First-principles data

| crystal | symmetry | case | theory | remark | result |
|---|---|---|---|---|---|
| WMoSe2S2 | Pm | temperature: 300 | r2SCAN+rVV10 | - | r2SCAN Boltzmann-transport lattice thermal conductivity κ_l along the best-conducting direction at room temperature 69.18 W/(m K); mean κ_lat at room temperature with no phonon–isotope scattering (r2SCAN phonon BTE) 44.34 W/(m K); four-phonon scattering rate of heat-carrying phonons normalized to their total rate at room temperature (Boltzmann equation, r2SCAN functional) 2.0 %; thermal-conductivity-weighted median phonon mean free path at room temperature from r2SCAN BTE calculations 180.2 nm; r2SCAN phonon thermal conductivity in the a direction at room temperature from Boltzmann transport theory 51.49 W/(m K); lattice contribution to the thermal conductivity along b at room temperature (Boltzmann transport, r2SCAN meta-GGA) 69.18 W/(m K) |
| VP₅O₁₅ | P2₁/m, #11 | - | HSE06 | - | computed energy gap 1.72 eV |
| Li2WSiN4 | I-4 | - | r2SCAN | - | E_above_hull 29 meV atom⁻¹; E_coh 5.32 eV per atom; mass density 5.14 g/cm³; formation energy per atom including spin-orbit coupling -0.946 eV per atom |
| Hf₂ZrV₉ | R3̄m, #166 | - | r2SCAN | - | volume per atom 16.2 Å³/atom |
| VCoCuAl | F4̄3m, #216 | - | r2SCAN | - | volume per atom 12.1 Å³/atom |
| amorphous Fe53Ni33Nb14 | - | - | r2SCAN | a learned potential made the glass | ρ 8.280 g/cm³; CN_avg 12.61; average bond distance 2.616 Å; formation energy 0.060 eV per atom |
| AgMg₂F₅ | Cmcm, #63 | p-type conduction | r2SCAN + SOC | - | Seebeck coefficient at 900 K and a carrier concentration of 1e+18 cm⁻³ 827 uV/K; Seebeck coefficient at 900 K and a carrier concentration of 1e+19 cm⁻³ 628 uV/K; Seebeck coefficient at 900 K and a carrier concentration of 1e+20 cm⁻³ 430 uV/K; Seebeck coefficient at 900 K and a carrier concentration of 1e+21 cm⁻³ 229 uV/K |
| Y₂AuIn | P4/mmm, #123 | - | r2SCAN | - | volume per atom 24.9 Å³/atom |
| dolomite calcium magnesium carbonate | - | Mg self-interstitial (Mgᵢ) | r2SCAN with HSE06 band edges | further charges may be stable | (+2/+1) double donor level above the valence band 3.55 eV; (+2/+1) double donor level below the conduction band 3.67 eV; (+1/0) donor level above the valence band 4.66 eV; (+1/0) donor level below the conduction band 2.55 eV |
| In₂SnTe₄S | P1, #1 | - | HSE06 | doubtful: it includes the strain energy of another functional's geometry | ΔH_mix relative to In₂SnS₅ (P1) and In₂SnTe₅ (P1) 17.19 meV atom⁻¹ |
| LiBaBi | P6₃/mmc, #194 | 600 K | r2SCAN+rVV10 | - | lattice contribution to the thermal conductivity parallel to a 1.4 W/(m K); b-axis lattice thermal conductivity 1.4 W/(m K); c-axis phonon thermal conductivity k_ph 1.1 W/(m K) |
| vertical PtSSe/Mo₀.₂₅W₀.₇₅Te₂ heterostructure of monolayers | - | - | r2SCAN+rVV10 with HSE06 band edges | this method failed a lab check: barrier for holes | valence band discontinuity ΔE_v (positive if higher in Mo₀.₂₅W₀.₇₅Te₂) 1.150 eV |
| YScNi | C2/m, #12 | - | r2SCAN | - | μ_Y 0.06 μB; μ_Sc 0.05 μB |
| BaSr₂GaO₄F | I4/mcm, #140 | - | r2SCAN | - | EFG V_zz (Ba) 6.14 ×10²¹ V/m²; electric field gradient asymmetry η at the barium nucleus 0.00; Ba quadrupolar coupling magnitude 35.0 MHz; highest ν_NQR(Ba) 17.5 MHz; EFG V_zz (Sr) 3.00 ×10²¹ V/m²; electric field gradient asymmetry η at the strontium nucleus 0.63 |
| Fm-3m CaO(100) on Pmc21 ScAlN2(110) [wurtzite (10-10)], fit 2 | - | - | r2SCAN+rVV10 with HSE06 band edges | - | valence band discontinuity ΔE_v (positive if higher in CaO) -1.46 eV; conduction band discontinuity ΔE_c (positive if higher in CaO) -0.355 eV |
| Ba2Ir2In3 | C2/m | - | r2SCAN | - | colour parameter L* 73; a* value 3; CIELAB b* -2; CIELAB chroma 4 |